r2SCAN run on Sr₅Sn₂ (Ibam, #72), recoil-free γ-ray resonance absorption by tin-119 finished: isomer shift at Sn nuclei (CaSnO₃ or SnO₂ standard) = 1.84 mm/s, QS(Sn) = 0.29 mm/s, main component Vzz of the EFG tensor at Sn = -3.40 ×10²¹ V/m², asymmetry parameter η of the Sn EFG tensor = 0.50
r2SCAN run on pirquitasite (AZTS) (I-4, #82), recoil-free γ-ray resonance absorption by tin-119 finished: isomer shift at Sn nuclei (CaSnO₃ or SnO₂ standard) = 1.43 mm/s, QS(Sn) = 0.06 mm/s, main component Vzz of the EFG tensor at Sn = -0.67 ×10²¹ V/m², asymmetry parameter η of the Sn EFG tensor = 0.00
r²SCAN+rVV10 run on Y₄SnBiN (Cmcm, #63), recoil-free γ-ray resonance absorption by tin-119 finished: isomer shift at Sn nuclei (CaSnO₃ or SnO₂ standard) = 1.70 mm/s, QS(Sn) = 0.32 mm/s, main component Vzz of the EFG tensor at Sn = -3.90 ×10²¹ V/m², asymmetry parameter η of the Sn EFG tensor = 0.06
r2SCAN run on ZnMnSnS₄ (Imma, #74), recoil-free γ-ray resonance absorption by tin-119 finished: isomer shift at Sn nuclei (CaSnO₃ or SnO₂ standard) = 1.19 mm/s, QS(Sn) = 0.56 mm/s, main component Vzz of the EFG tensor at Sn = -6.70 ×10²¹ V/m², asymmetry parameter η of the Sn EFG tensor = 0.21
r2SCAN run on Ag3Bi3SnS8 (R-3m), 119Sn Mössbauer spectrum finished: isomer shift at Sn nuclei (CaSnO₃ or SnO₂ standard) = 1.17 mm/s, QS(Sn) = 0.03 mm/s, main component Vzz of the EFG tensor at Sn = -0.37 ×10²¹ V/m², asymmetry parameter η of the Sn EFG tensor = 0.00
r²SCAN+rVV10 run on CrSn₂F₆ (P-1, #2), recoil-free γ-ray resonance absorption by tin-119 finished: isomer shift at Sn nuclei (CaSnO₃ or SnO₂ standard) = 3.84 mm/s, QS(Sn) = 1.53 mm/s, main component Vzz of the EFG tensor at Sn = -18.3 ×10²¹ V/m², asymmetry parameter η of the Sn EFG tensor = 0.16
r2SCAN run on In₂GaSn₂ (C2/m, #12), recoil-free γ-ray resonance absorption by tin-119 finished: isomer shift at Sn nuclei (CaSnO₃ or SnO₂ standard) = 2.81 mm/s, QS(Sn) = 0.36 mm/s, main component Vzz of the EFG tensor at Sn = -4.25 ×10²¹ V/m², asymmetry parameter η of the Sn EFG tensor = 0.30